DFT results

r2SCAN with spin–orbit coupling gives Cu3AsSeS3 (#8) (remark: The undoped crystal's own electrons and holes change the coefficient by 10 μV/K or more up to 10²⁰ per cm³ at 300 K, up to 10²¹ at 600 K and up to 10²¹ at 900 K, and the second set's often at heavier doping and lower temperature too. Those values hang on the overlap, and on giving electrons and holes the same relaxation time. r2SCAN can close a real gap. HSE06 gives these bands a gap of 0.39 eV) an intrinsic Seebeck coefficient along the least conductive principal axis at room temperature of 35 μV/K, an intrinsic Seebeck coefficient along the least conductive principal axis at 600 K of 76 μV/K and an intrinsic Seebeck coefficient along the least conductive principal axis at 900 K of 106 μV/K.

r2SCAN+U predicts that NaAlVF6 (P-31c) has an electron eff. mass (ab plane) of 0.58 mₑ and a me*[001] of 0.61 mₑ.

r²SCAN predicts that Sc2Cr4Si3C3 (#15) has a stiffness matrix element C11 of 294 GPa, a stiffness matrix element C12 of 52.7 GPa, a stiffness matrix element C13 of 55.7 GPa, a stiffness matrix element C22 of 303 GPa, a stiffness matrix element C23 of 58.7 GPa and a stiffness matrix element C33 of 344 GPa.

HSEsol predicts that the hafnium titanium oxide Hf2Ti2O (#164) has a calculated band-gap energy of 0.00 eV.

r2SCAN+rVV10 with HSE06 band edges gives the Bi2Te2Se/ZrS3 vdW heterojunction (remark: this method failed a lab check: barrier for holes) a VBO (ZrS3 − Bi2Te2Se) of -0.963 eV.

HSE06 gives the Mg-Li-Hg compound Mg3LiHg2 (#123) a calculated band-gap energy of 0.00 eV.

HSE06 gives Sc2SbBi (#194) (under 1 GPa pressure) a frequency of the lowest Γ-point optical mode (negative values denote imaginary frequencies) of 59.18 cm-1.

r²SCAN predicts that iridium substituting for platinum in MoPt2-type WPt2 (substitution level 1/18) has a substitution energy E_sub of 0.08 eV.

r²SCAN predicts that C16 Zr2Fe has a formation energy of 0.01 eV atom⁻¹.

r²SCAN gives the Ca-Zn-Ga compound Ca2ZnGa7 (#115) a length of lattice vector a of 4.250 Å and a unit cell dimension c of 10.78 Å.

r²SCAN predicts that Na2CuV2O4F6·2H2O (P21/c) has an effective density of states in the valence band at room temperature of 7.8e+20 cm^-3, a splitting between the top valence band and the next same-spin band of 0.00 eV and an energy spacing ΔE between the α- and β-spin valence-band tops of 0.48 eV.

r2SCAN+rVV10 gives KLiSbBr6 (P312) a net magnetic moment μ of 0.00 μB/atom.

r²SCAN predicts that the rubidium potassium magnesium hydride Rb2KMg3H9 (#166) has a H2 removal energy averaged over the entire H2 content of 1.15 eV per molecule and a theoretical gravimetric H2 release capacity of 3.11 %.

r²SCAN predicts that the Nb-Ni-Pt compound NbNiPt2 (#59) (remark: metallic, and in good metals electrons carry most of the heat) has an electronic contribution to the thermal conductivity at room temperature (Wiedemann–Franz law) of 38 W/(m K), a ratio of bulk to shear moduli (K/G) of 2.73, a longitudinal sound velocity vL of 4.99 km/s, a shear sound velocity of 2.48 km/s, a vm of 2.78 km/s, a Debye temperature of 339 K and a minimum lattice thermal conductivity of 0.93 W/(m K).

r²SCAN predicts that Sc4AlSeS2 (#10) has a length of lattice vector a of 6.668 Å, a lattice parameter b of 3.674 Å, a unit cell dimension c of 6.696 Å, a crystallographic density Dx of 3.730 g cm⁻³, a mean NN distance of 2.646 Å and a mean bond length at the Al site for 6-fold coordination of 2.739 Å.

r²SCAN gives the thulium palladium silicide TmPd2Si2 (#139) an electron occupation of the 5d subshell per thulium atom of 2.1, a Tm 5d-band center vs. EF (occupied states) of -2.82 eV, an electron occupation of the 4d subshell per palladium atom of 9.3, a Pd 4d-band center vs. EF (occupied states) of -4.04 eV, an electron occupation of the 3p subshell per silicon atom of 3.0 and a Si 3p-band center vs. EF (occupied states) of -3.82 eV.

HISS predicts that the lithium indium sulfide LiInS (#63) has a calculated band-gap energy of 0.64 eV.

r²SCAN gives CoNiPt (Imm2) an electric field gradient Vzz at Co of -3.25 ×10²¹ V/m², a Co quadrupolar asymmetry parameter ηQ of 0.06, a Co NQCC (absolute value) of 33.0 MHz, a highest Co NQR frequency of 7.08 MHz and an electric field gradient Vzz at Ni of 2.18 ×10²¹ V/m².

r²SCAN predicts that the magnesium cobalt silicide Mg2CoSi2 (#12) has a DOS(EF) of 0.31 per eV per atom.

r2SCAN+rVV10 gives Fm-3m ScB12(110)/I-43d Th3Sb4(110) a smallest cross-interface atomic separation of 2.26 Å and a dipole potential step across the interface of 0.12 eV.

r2SCAN+rVV10 gives C (#227) an isotropic average of the lattice thermal conductivity tensor at room temperature of 2376 W/(m K) and a direction-averaged lattice contribution to the thermal conductivity at room temperature with every element isotopically pure of 3389 W/(m K). In the lab, C (Fd-3m) shows a thermal conductivity of 2000 W/(m K) (diamond).

r²SCAN predicts that SrRu2O6 (P-31m) has a percent a-axis strain at 1% volumetric strain of 0.13 and a percent change in lattice parameter c per 1% change in volume of 0.74.

r²SCAN gives Cd2Os(CN)6 (P-31m) (remark: without LO-TO splitting) a top zone-centre optical mode of 2169 cm-1.

PBEsol predicts that the calcium silver germanide CaAgGe (#194) has a frequency of the lowest Γ-point optical mode (negative values denote imaginary frequencies) of 22.46 cm-1.

r²SCAN predicts that MnPd8In2 (C2/m) has a net magnetic moment μ of 0.00 μB/atom.

r2SCAN+rVV10 gives the manganese scandium sulfide Mn2Sc2S5 (#4) a net magnetic moment μ of 0.00 μB/atom.

r²SCAN predicts that the Pd-Zn compound Pd2Zn5 (#15) has a formation energy of -0.38 eV atom⁻¹.

r2SCAN with spin–orbit coupling gives smithsonite (ZnCO3) a spin-splitting energy ΔE (VB) of 0.00 meV, a linear-in-k valence-band spin-splitting parameter of 0.00 eV Å, a conduction-band spin splitting of 0.00 meV and a CB spin-splitting coefficient α of 0.00 eV Å.

r²SCAN predicts that the Mg-Pd-Au compound Mg2Pd3Au4 (#12) has a DOS(EF) (with SOC) of 0.31 per eV per atom.

r²SCAN gives the (0001) surface of MnNb3S6 (P6322) (ending in Mn over 3 S and, on the other side, ending in 3 S over 3 Nb) an average surface energy of 0.70 J/m² and a tensile surface stress averaged over both faces and all in-plane directions of 0.0 N/m.

r²SCAN predicts that Y2NiSn (P21/m) has an electric field gradient Vzz at Ni of 5.72 ×10²¹ V/m², a Ni quadrupolar asymmetry parameter ηQ of 0.14, a Ni NQCC (absolute value) of 22.4 MHz, a highest Ni NQR frequency of 11.2 MHz, an electric field gradient Vzz at Sn of -5.83 ×10²¹ V/m² and a Sn quadrupolar asymmetry parameter ηQ of 0.29.

r²SCAN gives the iridium silicide IrSi (#14) a calculated band-gap energy of 0.00 eV.